With r²SCAN, we obtain for Zr₃TiN₄ [R3̄m, #166] a CV at 50 K of 16.0 J/(mol K), a CV at 100 K of 60.8 J/(mol K), a CV at 200 K of 124.0 J/(mol K), a CV at 298 K of 156.8 J/(mol K), a CV at 600 K of 187.2 J/(mol K) and a CV at 1000 K of 195.2 J/(mol K).
Calculations on TlTbP2Se6 [P21] with r2SCAN+rVV10 yield a CV at 50 K of 103 J/(mol K), a CV at 100 K of 166 J/(mol K), a CV at 200 K of 212 J/(mol K), a CV at 298 K of 229 J/(mol K), a CV at 600 K of 244 J/(mol K) and a CV at 1000 K of 247 J/(mol K).
Calculations on K3Ho(PO4)2 [P21/m] with r²SCAN yield a CV at 50 K of 55 J/(mol K), a CV at 100 K of 133 J/(mol K), a CV at 200 K of 210 J/(mol K), a CV at 298 K of 252 J/(mol K), a CV at 600 K of 311 J/(mol K) and a CV at 1000 K of 333 J/(mol K).
Calculations on sodium iodate (NaIO3) [Pnma, #62] with r²SCAN yield a CV at 50 K of 24.5 J/(mol K), a CV at 100 K of 54.0 J/(mol K), a CV at 200 K of 84.5 J/(mol K), a CV at 298 K of 99.5 J/(mol K), a CV at 600 K of 116.0 J/(mol K) and a CV at 1000 K of 121.5 J/(mol K). Measurements on it find a heat capacity of 92.1 J/(mol K) (298 K).
Calculations on Rb₃FeS₃ [P2₁/c, #14] with r2SCAN+rVV10 yield a CV at 50 K of 76.3 J/(mol K), a CV at 100 K of 122.5 J/(mol K), a CV at 200 K of 154.7 J/(mol K), a CV at 298 K of 164.5 J/(mol K), a CV at 600 K of 172.2 J/(mol K) and a CV at 1000 K of 173.6 J/(mol K).
Calculations on CaTi(BO₃)₂ [R3̄, #148] with r²SCAN yield a CV at 50 K of 15 J/(mol K), a CV at 100 K of 56 J/(mol K), a CV at 200 K of 119 J/(mol K), a CV at 298 K of 157 J/(mol K), a CV at 600 K of 211 J/(mol K) and a CV at 1000 K of 233 J/(mol K).
With r²SCAN, we obtain for Be₅Te₃Se₂ [I4̄m2, #119] a CV at 50 K of 52 J/(mol K), a CV at 100 K of 103 J/(mol K), a CV at 200 K of 169 J/(mol K), a CV at 298 K of 204 J/(mol K), a CV at 600 K of 236 J/(mol K) and a CV at 1000 K of 244 J/(mol K).
Calculations on hafnium tungstate (HfW2O8) [P2₁3, #198] with r²SCAN yield a CV at 50 K of 52 J/(mol K), a CV at 100 K of 108 J/(mol K), a CV at 200 K of 172 J/(mol K), a CV at 298 K of 205 J/(mol K), a CV at 600 K of 248 J/(mol K) and a CV at 1000 K of 264 J/(mol K).
Calculations on LiAuS [Fddd, #70] with r²SCAN yield a CV at 50 K of 24.6 J/(mol K), a CV at 100 K of 41.7 J/(mol K), a CV at 200 K of 61.5 J/(mol K), a CV at 298 K of 68.1 J/(mol K), a CV at 600 K of 72.9 J/(mol K) and a CV at 1000 K of 74.1 J/(mol K).
With r2SCAN+U, we obtain for CoPtRuO₆ [P3̄1c, #163] a CV at 50 K of 21.6 J/(mol K), a CV at 100 K of 63.0 J/(mol K), a CV at 200 K of 129.6 J/(mol K), a CV at 298 K of 168.3 J/(mol K), a CV at 600 K of 207.0 J/(mol K) and a CV at 1000 K of 217.8 J/(mol K).
Calculations on RuIr₃O₈ [Immm, #71] with r²SCAN yield a CV at 50 K of 19 J/(mol K), a CV at 100 K of 67 J/(mol K), a CV at 200 K of 151 J/(mol K), a CV at 298 K of 205 J/(mol K), a CV at 600 K of 269 J/(mol K) and a CV at 1000 K of 288 J/(mol K).
With r²SCAN, we obtain for TbScGe [I4/mmm] a CV at 50 K of 27.0 J/(mol K), a CV at 100 K of 53.7 J/(mol K), a CV at 200 K of 68.4 J/(mol K), a CV at 298 K of 71.7 J/(mol K), a CV at 600 K of 74.1 J/(mol K) and a CV at 1000 K of 74.4 J/(mol K).
With r²SCAN, we obtain for Na₃SbO₃ [I4̄3m, #217] a CV at 50 K of 27.3 J/(mol K), a CV at 100 K of 75.6 J/(mol K), a CV at 200 K of 127.4 J/(mol K), a CV at 298 K of 148.4 J/(mol K), a CV at 600 K of 166.6 J/(mol K) and a CV at 1000 K of 171.5 J/(mol K).
With r²SCAN, we obtain for SrBiVO₅ [P1̄, #2] a CV at 50 K of 37.6 J/(mol K), a CV at 100 K of 81.6 J/(mol K), a CV at 200 K of 131.2 J/(mol K), a CV at 298 K of 156.0 J/(mol K), a CV at 600 K of 184.8 J/(mol K) and a CV at 1000 K of 193.6 J/(mol K).
Calculations on Cu₃AsSeS₃ [Cm, #8] with r²SCAN yield a CV at 50 K of 59.2 J/(mol K), a CV at 100 K of 118.4 J/(mol K), a CV at 200 K of 169.6 J/(mol K), a CV at 298 K of 184.8 J/(mol K), a CV at 600 K of 196.0 J/(mol K) and a CV at 1000 K of 198.4 J/(mol K).
Calculations on Ba₃ZnIrO₆ [C2/c, #15] with r²SCAN yield a CV at 50 K of 63 J/(mol K), a CV at 100 K of 129 J/(mol K), a CV at 200 K of 202 J/(mol K), a CV at 298 K of 234 J/(mol K), a CV at 600 K of 263 J/(mol K) and a CV at 1000 K of 271 J/(mol K).
Calculations on NiInGaF₆ [P312, #149] with r2SCAN+U yield a CV at 50 K of 52.2 J/(mol K), a CV at 100 K of 99.9 J/(mol K), a CV at 200 K of 163.8 J/(mol K), a CV at 298 K of 191.7 J/(mol K), a CV at 600 K of 215.1 J/(mol K) and a CV at 1000 K of 221.4 J/(mol K).
Calculations on cubic double perovskite Ba₂ScTaO₆ with r²SCAN yield a CV at 50 K of 41 J/(mol K), a CV at 100 K of 100 J/(mol K), a CV at 200 K of 171 J/(mol K), a CV at 298 K of 204 J/(mol K), a CV at 600 K of 236 J/(mol K) and a CV at 1000 K of 244 J/(mol K).
With r²SCAN, we obtain for lithium arsenide (Li3As) [P6₃/mmc, #194] a CV at 50 K of 14.8 J/(mol K), a CV at 100 K of 40.0 J/(mol K), a CV at 200 K of 72.0 J/(mol K), a CV at 298 K of 85.2 J/(mol K), a CV at 600 K of 95.6 J/(mol K) and a CV at 1000 K of 98.4 J/(mol K).
With r²SCAN, we obtain for CoMnCr₄S₈ [F4̄3m, #216] a CV at 50 K of 42 J/(mol K), a CV at 100 K of 144 J/(mol K), a CV at 200 K of 266 J/(mol K), a CV at 298 K of 307 J/(mol K), a CV at 600 K of 337 J/(mol K) and a CV at 1000 K of 344 J/(mol K).
Calculations on Ba₃ZnO₄ [R3̄c, #167] with r²SCAN yield a CV at 50 K of 59.2 J/(mol K), a CV at 100 K of 115.2 J/(mol K), a CV at 200 K of 160.8 J/(mol K), a CV at 298 K of 178.4 J/(mol K), a CV at 600 K of 193.6 J/(mol K) and a CV at 1000 K of 197.6 J/(mol K).
Calculations on Gd₂W₂O₇ [I4₁/a, #88] with r2SCAN+U yield a CV at 50 K of 43 J/(mol K), a CV at 100 K of 99 J/(mol K), a CV at 200 K of 177 J/(mol K), a CV at 298 K of 218 J/(mol K), a CV at 600 K of 257 J/(mol K) and a CV at 1000 K of 267 J/(mol K).
Calculations on MgBe₂Te₃ [Cc, #9] with r2SCAN+rVV10 yield a CV at 50 K of 43.8 J/(mol K), a CV at 100 K of 76.2 J/(mol K), a CV at 200 K of 114.6 J/(mol K), a CV at 298 K of 130.8 J/(mol K), a CV at 600 K of 144.6 J/(mol K) and a CV at 1000 K of 147.6 J/(mol K).
With r²SCAN, we obtain for MgCdS2 [R3m] a CV at 50 K of 25.6 J/(mol K), a CV at 100 K of 51.6 J/(mol K), a CV at 200 K of 80.4 J/(mol K), a CV at 298 K of 90.0 J/(mol K), a CV at 600 K of 97.2 J/(mol K) and a CV at 1000 K of 98.8 J/(mol K).
Calculations on Cs₂LiAsO₄ [Cmc2₁, #36] with r²SCAN yield a CV at 50 K of 57.6 J/(mol K), a CV at 100 K of 93.6 J/(mol K), a CV at 200 K of 135.2 J/(mol K), a CV at 298 K of 158.4 J/(mol K), a CV at 600 K of 185.6 J/(mol K) and a CV at 1000 K of 194.4 J/(mol K).
Calculations on C₂H₅N₃OS [P2₁/c, #14] with r2SCAN+rVV10 yield a CV at 50 K of 32 J/(mol K), a CV at 100 K of 60 J/(mol K), a CV at 200 K of 97 J/(mol K), a CV at 298 K of 127 J/(mol K), a CV at 600 K of 192 J/(mol K) and a CV at 1000 K of 235 J/(mol K).
Calculations on double perovskite strontium yttrium tantalate (Sr2YTaO6) with r²SCAN yield a CV at 50 K of 41 J/(mol K), a CV at 100 K of 101 J/(mol K), a CV at 200 K of 171 J/(mol K), a CV at 298 K of 204 J/(mol K), a CV at 600 K of 236 J/(mol K) and a CV at 1000 K of 244 J/(mol K).
With r²SCAN, we obtain for ZnCo₂Te₄ [Fd3̄m, #227] a CV at 50 K of 53.9 J/(mol K), a CV at 100 K of 115.5 J/(mol K), a CV at 200 K of 155.4 J/(mol K), a CV at 298 K of 165.2 J/(mol K), a CV at 600 K of 172.2 J/(mol K) and a CV at 1000 K of 173.6 J/(mol K).
Calculations on AuAlCr₄S₈ [F4̄3m, #216] with r²SCAN yield a CV at 50 K of 52 J/(mol K), a CV at 100 K of 144 J/(mol K), a CV at 200 K of 262 J/(mol K), a CV at 298 K of 305 J/(mol K), a CV at 600 K of 337 J/(mol K) and a CV at 1000 K of 344 J/(mol K).
Calculations on MgFeAlO₄ [P4₁22, #91] with r2SCAN+U yield a CV at 50 K of 6.3 J/(mol K), a CV at 100 K of 31.5 J/(mol K), a CV at 200 K of 88.9 J/(mol K), a CV at 298 K of 123.2 J/(mol K), a CV at 600 K of 158.9 J/(mol K) and a CV at 1000 K of 168.7 J/(mol K).
With r²SCAN, we obtain for CuSiAsS [R3m] a CV at 50 K of 22.0 J/(mol K), a CV at 100 K of 48.4 J/(mol K), a CV at 200 K of 76.8 J/(mol K), a CV at 298 K of 87.6 J/(mol K), a CV at 600 K of 96.4 J/(mol K) and a CV at 1000 K of 98.4 J/(mol K).
Calculations on Mn₃Al₂Si₃O₁₂ [Ia3̄d, #230] with r2SCAN+U yield a CV at 50 K of 30 J/(mol K), a CV at 100 K of 110 J/(mol K), a CV at 200 K of 248 J/(mol K), a CV at 298 K of 334 J/(mol K), a CV at 600 K of 440 J/(mol K) and a CV at 1000 K of 476 J/(mol K).